compound & symmetry & functional & result \\
\hline
tetragonal Hf$_{2}$IrSi$_{2}$ & P4/mbm & DFT-PBEsol & density 12.61 g/cm³; states at Fermi level 0.45 per eV per atom \\
CuAu-I-type MnPt & - & DFT-PBE & density 14.19 g/cm³; energy above competing phases -129 meV/atom; cohesive energy 5.19 eV/atom; states at Fermi level 0.13 per eV per atom \\
Ti5WSi4 & P4/m & DFT-r2SCAN & density 5.99 g/cm³; energy above competing phases -19 meV/atom; cohesive energy 5.77 eV/atom; states at Fermi level 0.45 per eV per atom \\
cubic Li$_{2}$PtIn & F$\bar{4}$3m & DFT-PBEsol & density 8.644 g/cm³; mean distance to the nearest neighbour 2.723 Å; lattice constant a 6.290 Å; mean distance from the Pt site to its 8 nearest neighbours 2.723 Å \\